Computed values

formula; space group; system; theory; result
Mg0.375Ni0.625MoO4; P2/c; configurationally random alloy; hybrid DFT (HSE06); computed bandgap energy 3.42 eV
Ca5In2As6; Pbam; -; r²SCAN+rVV10; "elastic constant C11 104 GPa; elastic constant C12 22.6 GPa; elastic constant C13 25.2 GPa; elastic constant C22 99.2 GPa; elastic constant C23 34.3 GPa; elastic constant C33 113 GPa"